At the r2SCAN+rVV10 level, MnGe2Se4 (R-3m) shows a normalized volume derivative of the magnetic moment, (V/M)(dM/dV) of 0.17 and a bulk modulus B of 39.3 GPa.